DFT (r2SCAN) gives Ga6 V6 Zr1 (#71) a Curie-Weiss temperature θCW of -238 K.
DFT (r2SCAN) gives Cs1 F6 Ru1 Tl1 (#44) a Curie-Weiss temperature θCW of -0.77 K.
r2SCAN+U predicts that low-temperature libethenite (basic copper phosphate) has a Curie-Weiss temperature θCW of -48 K.
r2SCAN+U gives Mn1 O9 Sr3 Ti2 (#164) a Curie-Weiss temperature θCW of -59 K.